When CaSb2 (P21/m) is calculated with PBEsol+SOC, the phonon-limited resistivity at 300 K is 36.0 μΩ cm.

When TaNb2W2Mo (Amm2) is calculated with GGA-PBEsol, the phonon-limited resistivity at 300 K is 5.9 μΩ cm.